AlBiMg2O6 [R3] | r2SCAN | unit cell volume (hexagonal axes, 30 atoms) 317.7 Å³ | volume per atom 10.59 Å³
Nb [Im-3m] | LDA | unit cell volume 34.20 Å³ | number of atoms in the cell 2
AlAuPd4 [Cmmm] | r2SCAN | unit cell volume (12 atoms) 181.0 Å³
F7Gd2Rb [R-3m] | PBE | unit cell volume (hexagonal axes, 30 atoms) 519.3 Å³
MgPb4Se3Te2 [Cm] | PBE | unit cell volume (20 atoms) 612.9 Å³
AlBiO3 [P6_3/mmc] | r2SCAN | unit cell volume 128.0 Å³ | number of atoms in the cell 10
AgPb3F8 [P4/mbm] | HSE06+D3 | unit cell volume 396.7 Å³ | number of formula units Z 2 | volume per atom 16.53 Å³
S5SeSr6 [C2/m] | PBEsol | unit cell volume 650.5 Å³ | number of atoms in the cell 24
K2Y2S3O [Pm] | PBEsol | unit cell volume 186.5 Å³ | number of atoms in the cell 8 | volume per atom 23.31 Å³
Au3In [Pm-3m] | PBEsol | unit cell volume (Z = 1) 71.69 Å³
As2Ca4Ga2S3 [P-6m2] | r2SCAN | unit cell volume (Z = 1) 255.4 Å³
InSi2 [R-3m] | OFR2 | unit cell volume (hexagonal axes) 188.2 Å³ | number of atoms in the cell 9
MgNi5 [Cmmm] | rVV10 | unit cell volume 142.1 Å³ | number of atoms in the cell 12 | volume per atom 11.84 Å³
Bi2CdS5Sn [P3m1] | r2SCAN | unit cell volume (Z = 1) 226.3 Å³
hcp chromium [P6_3/mmc] | TPSS | unit cell volume (2 atoms) 23.08 Å³
K2PbSe2 [P-3m1] | PET-OMAD-S (machine-learned potential) | unit cell volume (Z = 1) 160.5 Å³ | volume per atom 32.10 Å³
copper tantalum selenide (Cu3TaSe4) [P-43m] | PET-OMAD-S (machine-learned potential) | unit cell volume (8 atoms) 175.0 Å³
RbAlSiO4 [P63] | PBE | unit cell volume 219.5 Å³ | number of atoms in the cell 14
As3In4P [Amm2] | PBE | unit cell volume 460.6 Å³ | number of formula units Z 2
Cu2GaSe4Tl [Pmn2_1] | r2SCAN | unit cell volume 379.0 Å³ | number of formula units Z 2
Ag2NaS6Tl3 [C2/m] | PBEsol | unit cell volume 491.8 Å³ | number of formula units Z 2
Rh2Si [Pnma] | LDA | unit cell volume (Z = 4) 152.4 Å³
delta-tantalum nitride [Fm-3m] | HSE06 | unit cell volume 84.06 Å³ | number of formula units Z 4 | volume per atom 10.51 Å³
SeTe2Zn3 [Cc] | PET-MAD-S 1.6 (machine-learned potential) | unit cell volume 635.1 Å³ | number of atoms in the cell 24